According to r2SCAN+U+rVV10, Cs2RbCr2Br7 (I4/mmm) has a spin polarisation of current of 100 %.